Computed values

compound; space group; theory; computed E_g [eV]
orthorhombic Y-Ni-Ag compound Y₄Ni₃Ag; Pmm2; r2SCAN meta-GGA; 0.0